First-principles data

Formula & Symmetry & Case & Functional & Remark & Result \\
\hline
AlGa3Pt2Sc2 & Cm & - & r²SCAN+SOC & doubtful: it includes the strain energy of another functional's geometry & energy of formation -1.0 eV/atom \\
Ca9Ge3N2 & P-3m1 & (0001) surface, ending in Ge over 3 Ca & r²SCAN & - & tensile surface stress averaged over directions 0.4 N/m \\
InNi4Pt & P-6m2 & - & OFR2 & - & net moment 0.1 μB/atom \\
ZnCa2NSb & P4/mmm & - & PET-MAD-S 1.6 (machine-learned potential) & - & energy of formation -0.9 eV/atom \\